Compound; Space group; Case; Functional; Remark; Result
YBiO4; P2/c; N on O's site, site 4g at 0.25 0.45 0.98, in equilibrium with the phases into which the crystal would decompose; r²SCAN with HSE06 band edges; further charges may be stable; "formation energy at the VBM for charge state +3 0.10 eV; formation energy at the VBM for charge state +2 1.57 eV; formation energy at the VBM for charge state +1 3.06 eV; formation energy at the VBM for charge state 0 5.09 eV; formation energy at the VBM for charge state -1 6.95 eV"
DyH6P3O6; C2/m; point defect V_H, 8j, frac. coords. 0.24 0.19 0.87, atomic μ fixed by the host's decomposition phases; r²SCAN+rVV10 with HSE06 band edges; By its imaginary polar vibration the perfect crystal would distort at 0 K, and these numbers are for the undistorted form; "formation energy at the VBM for charge state +1 -1.42 eV; formation energy at the VBM for charge state 0 1.40 eV; formation energy at the VBM for charge state -1 5.28 eV"
Zn2GeSiN4; I-4; point defect Ni_Zn, Wyckoff 2c, x = 0, y = 0.5, z = 0.25, at equilibrium with the competing phases the host would decompose into; r²SCAN with HSE06 band edges; -; "formation energy at the VBM for charge state +2 2.07 eV; formation energy at the VBM for charge state +1 1.42 eV; formation energy at the VBM for charge state 0 2.56 eV; formation energy at the VBM for charge state -1 5.87 eV; formation energy at the VBM for charge state -2 10.65 eV"
ZnWO4; P2/c; interstitial Zn, in the growth that favours it most; r²SCAN with HSE06 band edges; further charges may be stable; "formation energy at the VBM for charge state +2 -4.49 eV; formation energy at the VBM for charge state +1 -0.92 eV; formation energy at the VBM for charge state 0 3.22 eV"